First-principles data

wurtzite-stannite Cu2CdSiSe4
functional: r²SCAN
unit cell volume: 357.9 Å³
number of formula units Z: 2
volume per atom: 22.37 Å³